{"compound": "rutile SnO2", "space_group": "P4_2/mnm, No. 136", "system": "oxygen divacancy (V_{O}–V_{O})", "method": "PBE0", "complex binding energy for V_{O}^{1+} + V_{O}^{1+} -> (V_{O}–V_{O})^{2+} (isolated defects minus complex) [eV]": 1.63}
{"compound": "Au3Cu", "space_group": "P6_3/mmc, No. 194", "experimental value": "Au3Cu (Fm-3m): resistivity 2.3 μΩ cm (298 K, disordered, phonon part only)", "method": "r²SCAN", "basal-plane ρ_e-ph at room temperature [μΩ cm]": 6.048, "phonon-induced electrical resistivity in the c direction at room temperature [μΩ cm]": 3.255, "dimensionless electron–phonon coupling λ_el-ph": 0.196, "300 K electron mean free path [nm]": 27.54}
{"compound": "Sr2CuAu3Zn4", "space_group": "P-4m2, No. 115", "method": "r²SCAN", "Au–Zn nearest-neighbor distance [angstrom]": 2.54, "Cu–Zn nearest-neighbor distance [angstrom]": 2.54, "Sr–Cu nearest-neighbor distance [angstrom]": 3.34}
{"compound": "MgAg3Zn2", "space_group": "Cmmm", "method": "r²SCAN", "position of the reflectivity dip [nm]": 460, "reflectivity at the dip [%]": 60}
{"compound": "InTeS", "space_group": "P2_1/c, No. 14", "method": "r2SCAN + spin-orbit coupling", "remark": "The undoped crystal's own electrons and holes change the coefficient by 10 μV/K or more up to 10¹⁹ per cm³ at 300 K, up to 10²⁰ at 600 K and up to 10²⁰ at 900 K, and the second set's often at heavier doping and lower temperature too. Those values hang on the gap, and on giving electrons and holes the same relaxation time. r2SCAN usually makes a gap too narrow. HSE06 gives these bands a gap of 0.46 eV", "σ/τ (no doping, third principal direction, T = 300 K) [×10¹⁸ per Ω m s]": 0.29, "σ/τ (no doping, third principal direction, T = 600 K) [×10¹⁸ per Ω m s]": 2.2, "σ/τ (no doping, third principal direction, T = 900 K) [×10¹⁸ per Ω m s]": 5.7}
{"compound": "Ag2CrO4", "space_group": "Pnma, No. 62", "method": "r²SCAN", "effective mass of electrons [m_e]": 5.40}
{"compound": "rutile IrO2", "system": "dilute Mn impurity", "method": "r²SCAN", "remark": "it replaces Ir", "E_sol at the solubility limit [eV]": 0.33, "volume difference relative to the pure host [Å³ per solute atom]": -4.1, "impurity magnetic moment [μ_B]": 2.5}
{"compound": "LuVN2", "space_group": "P6_3/mmc, No. 194", "system": "with the lattice vectors of LuNbN2", "method": "r²SCAN", "softest optical mode frequency at q = 0 (negative if unstable) [cm⁻¹]": 63.15}
{"compound": "Hf2Ru3In", "space_group": "P4/mmm", "method": "r²SCAN", "bare Drude plasma energy [eV]": 4.61, "lowest plasmon energy ħω_pl [eV]": 12.88, "absorptance averaged over the solar spectrum in the opaque limit [%]": 51, "visible light transmittance of a 10 nm film [%]": 23, "energy width ΔE of the hyperbolic window [eV]": 0.00, "⟨ε_2^inter⟩ (800–2500 nm)": 11}
{"compound": "TiSn2S6", "space_group": "R-3, No. 148", "method": "rVV10", "formation energy [eV per atom]": -0.74}
{"compound": "Ta3Ti5", "space_group": "P4/mmm, No. 123", "method": "PET-MAD-S 1.6 (machine-learned potential)", "remark": "without LO-TO splitting", "highest phonon wavenumber at q = 0 (without LO–TO splitting) [cm⁻¹]": 218}
{"compound": "Sc6CoAl2", "space_group": "P-62m, No. 189", "system": "(0001) surface plane, outermost layer Sc3Al2, subsurface Sc3Co and, on the other side, outermost layer Sc3Co, subsurface Sc3Al2", "method": "r²SCAN", "surface energy averaged over both terminations [J m-2]": 1.35, "average isotropic surface stress (positive = tensile) [N/m]": 1.4}